Calculated properties

r²SCAN+D3(BJ) predicts that rhombohedral B4N3P in R-3m has a cell volume (hexagonal axes) of 532.2 Å³ and a number of formula units Z of 6.
r²SCAN predicts that InGa3P2Sb2 in P3m1 has a cell volume (8 atoms) of 206.9 Å³.